Sr3Ni6Sb4As2 (space group Immm)
functional: DFT-r2SCAN
density: 6.93 g/cm³
energy above competing phases: 25 meV/atom
cohesive energy: 3.90 eV/atom
states at Fermi level: 0.51 per eV per atom

In3Bi (space group P4/mmm)
functional: r2SCAN+rVV10
volume: 27.7 Å³/atom

NbNi8 (space group I4/mmm)
functional: BEEF-vdW
net magnetic moment: 0.10 μB/atom

L21 FeCo2Ge, (001) in-plane biaxial strain of -1%
functional: DFT-PBEsol
density: 9.108 g/cm³
mean distance to the nearest neighbour: 2.444 Å
shortest distance from Co to its first shell of neighbours: 2.444 Å
longest distance from Co to its first shell of neighbours: 2.444 Å
strain normal to the (001) plane: 1.702 %